Computed values

r2SCAN+D4 predicts that Lu(OH)Cl₂ (C2/m) has an exfoliation energy per unit area of 7.0 meV Å⁻².